We ran r²SCAN on La2AuZn (Pmma) and found that its unscreened Drude plasma energy is 4.03 eV, its minimum unscreened plasma energy over polarizations is 3.79 eV, its energy of the lowest-lying plasmon is 11.89 eV, its Q_LSP (−ε′/ε″) at 633 nm is 0.24, its solar absorptance of an opaque sample is 37 % and its luminous transmittance of a 10 nm thick film is 24 %.
When Au3Zn (I4_1/acd, No. 142) is calculated with r²SCAN, the unscreened Drude plasma energy is 4.83 eV, the Q_LSP (−ε′/ε″) at 633 nm is 2.0, the solar absorptance of an opaque sample is 22 %, the luminous transmittance of a 10 nm thick film is 36 %, the spectral width of the hyperbolic regime is 0.00 eV and the average interband ε₂ between 800 and 2500 nm is 75.
When Sc4Rh2PdAg (R-3m) is calculated with r²SCAN, the unscreened Drude plasma energy is 4.91 eV, the energy of the lowest-lying plasmon is 11.97 eV, the Q_LSP (−ε′/ε″) at 633 nm is 0.47, the solar absorptance of an opaque sample is 39 %, the luminous transmittance of a 10 nm thick film is 50 % and the spectral width of the hyperbolic regime is 0.00 eV.
When InSn2Te4 (I-42d, No. 122) is calculated with r2SCAN+rVV10, the unscreened Drude plasma energy is 2.54 eV, the minimum unscreened plasma energy over polarizations is 2.28 eV, the energy of the lowest-lying plasmon is 14.58 eV, the solar absorptance of an opaque sample is 57 %, the luminous transmittance of a 10 nm thick film is 35 % and the spectral width of the hyperbolic regime is 0.00 eV.
We ran r²SCAN on SrPdZnSb2 (P4/nmm) and found that its unscreened Drude plasma energy is 3.34 eV, its minimum unscreened plasma energy over polarizations is 1.03 eV, its energy of the lowest-lying plasmon is 12.96 eV, its solar absorptance of an opaque sample is 50 %, its luminous transmittance of a 10 nm thick film is 35 % and its spectral width of the hyperbolic regime is 0.64 eV.
When Y2Se (P-3m1) is calculated with r2SCAN+rVV10, the unscreened Drude plasma energy is 1.62 eV, the minimum unscreened plasma energy over polarizations is 1.43 eV, the energy of the lowest-lying plasmon is 11.90 eV, the solar absorptance of an opaque sample is 58 %, the luminous transmittance of a 10 nm thick film is 42 % and the spectral width of the hyperbolic regime is 0.00 eV.
We ran r²SCAN on NbRh4Pt4 (I4/mmm, No. 139) and found that its unscreened Drude plasma energy is 5.53 eV, its minimum unscreened plasma energy over polarizations is 5.48 eV, its Q_LSP (−ε′/ε″) at 633 nm is 0.27, its solar absorptance of an opaque sample is 28 %, its luminous transmittance of a 10 nm thick film is 11 % and its spectral width of the hyperbolic regime is 0.00 eV.
We ran r²SCAN on Li2NiPdH6 (Fm-3m) and found that its unscreened Drude plasma energy is 5.71 eV, its energy of the lowest-lying plasmon is 4.29 eV, its above-plasmon transparency window width is 0.33 eV, its Q_LSP (−ε′/ε″) at 633 nm is 0.05, its solar absorptance of an opaque sample is 29 % and its luminous transmittance of a 10 nm thick film is 27 %.
We ran r²SCAN on Ti2S (Pnnm, No. 58) and found that its unscreened Drude plasma energy is 2.23 eV, its minimum unscreened plasma energy over polarizations is 1.89 eV, its energy of the lowest-lying plasmon is 21.29 eV, its Q_LSP (−ε′/ε″) at 633 nm is 0.01, its solar absorptance of an opaque sample is 42 % and its luminous transmittance of a 10 nm thick film is 22 %.
We ran r²SCAN on MgPtZn4 (P6/mmm, No. 191) and found that its unscreened Drude plasma energy is 7.10 eV, its minimum unscreened plasma energy over polarizations is 5.74 eV, its energy of the lowest-lying plasmon is 13.03 eV, its Q_LSP (−ε′/ε″) at 633 nm is 0.65, its solar absorptance of an opaque sample is 28 % and its luminous transmittance of a 10 nm thick film is 20 %.
We ran r2SCAN+rVV10 on BaSr3Ir (Cmcm) and found that its unscreened Drude plasma energy is 2.42 eV, its minimum unscreened plasma energy over polarizations is 2.10 eV, its energy of the lowest-lying plasmon is 5.23 eV, its Q_LSP (−ε′/ε″) at 633 nm is 0.21, its solar absorptance of an opaque sample is 49 % and its luminous transmittance of a 10 nm thick film is 44 %.
We ran r²SCAN on LaZn (Pmma, No. 51) and found that its unscreened Drude plasma energy is 4.11 eV, its minimum unscreened plasma energy over polarizations is 3.73 eV, its energy of the lowest-lying plasmon is 11.82 eV, its Q_LSP (−ε′/ε″) at 633 nm is 0.33, its solar absorptance of an opaque sample is 37 % and its luminous transmittance of a 10 nm thick film is 22 %.